DFT results

With DFT-r2SCAN, we obtain for Sc3Ru2Pd [P4/mmm] an energy of formation of -0.8 eV/atom.
Calculations on a random substitutional alloy of Ga0.75Fe0.25As [F-43m] with DFT-r2SCAN yield a mixing energy of 22.1 meV/atom, an interaction parameter of 0.235 eV per shared site, a net spin moment of 0.00 μB/atom, a density of 5.20 g/cm³ and a volume above Vegard's law of 0.9 %.
With r2SCAN+rVV10, we obtain for Ba4Ge2Te3 (311) [F-43m] (remark: perhaps lowered by a distortion) a surface energy of 0.5 J/m2.
With DFT-r2SCAN, we obtain for Ni3C [P6_322] an electrons per atom (filled shells, Ni 3d) of 8.7, a band centre from the Fermi level (filled shells, Ni 3d) of -2.12 eV, an electrons per atom (filled shells, C 2p) of 3.5 and a band centre from the Fermi level (filled shells, C 2p) of -6.01 eV.
Calculations on electrons in Cu3POSe3 [Cm] with r2SCAN+SOC (remark: The undoped crystal's own electrons and holes change the coefficient by 10 μV/K or more up to 10¹⁸ per cm³ at 600 K and up to 10¹⁹ at 900 K, and the second set's often at heavier doping and lower temperature too. Those values hang on the gap, and on giving electrons and holes the same relaxation time. r2SCAN usually makes a gap too narrow. HSE06 gives these bands a gap of 1.28 eV) yield a highest power factor over relaxation time (300 K) of 7.7 ×10¹⁰ W/(m K² s), a highest power factor over relaxation time (600 K) of 24 ×10¹⁰ W/(m K² s) and a highest power factor over relaxation time (900 K) of 41 ×10¹⁰ W/(m K² s).
Calculations on the (101) surface of BaLa2In2O7 [P42/mnm] (ending in LaO2 over InO) with DFT-r2SCAN yield a surface energy of 1.7 J/m2.
With DFT-r2SCAN, we obtain for CaAgSn3 [Cmmm] a reflectance (450 nm) of 57 %, a reflectance (550 nm) of 61 %, a reflectance (633 nm) of 65 % and a reflectance (650 nm) of 65 %.
With DFT-HSE06, we obtain for LaPtIrP2 [I-4m2] a volume of 18 Å³/atom.
Calculations on Co(0001) on ZrO2(110) (polar orthorhombic hafnia type) with r2SCAN+rVV10 with HSE06 band edges yield an electron barrier of 2.20 eV.
Calculations on Zr5Ta3C4 [Cm] with DFT (LDA) (remark: doubtful: it includes the strain energy of another functional's geometry) yield an energy of mixing from Ta2C and Zr2C in the P-3m1 structure of 28.73 meV/atom.
Calculations on Ca2SbH [P4/nmm] with DFT-PBEsol yield an elastic constant C13 of 16.35 GPa, an elastic constant C33 of 119.0 GPa, an elastic constant C44 of 25.63 GPa, a Poisson's ratio (Hill average) of 0.204, a longitudinal speed of sound in a polycrystal of 4.852 km/s and a transverse speed of sound in a polycrystal of 2.960 km/s.
With r2SCAN+DMFT at 600 K with a fixed double counting, paramagnetic, we obtain for Hf4VC3P2 [P-3m1] (double counting: fixed, bands: r2scan, kelvin: 600) a paramagnet's gap by DMFT of 0.0 eV, a mass enhancement by DMFT of 1.32, an electronic heat capacity coefficient γ by DMFT, per formula unit of 11.3 mJ/(mol K²), a paramagnet's largest lasting local moment along one axis by DMFT of 0.50 μB and a largest instantaneous local moment along one axis by DMFT of 1.92 μB.